| compound | symmetry | case | functional | result |
|---|---|---|---|---|
| ordered Zr2Si0.5Ge0.5 | P4/nbm | superlattice with a 1 + 1 repeat | PET-OMat-S (machine-learned potential) | compression modulus 122 GPa |
| ScSbO3 | R3m | - | r²SCAN+SOC | magnitude of the valence-band spin splitting 6 meV; magnitude of the conduction-band spin splitting 8 meV; conduction-band spin-splitting coefficient α 0.21 eV Å |